Calculated properties

alpha'-Sr2SiO4 (space group Pnma) | r²SCAN | volume of the conventional unit cell (28 atoms) 389.2 Å³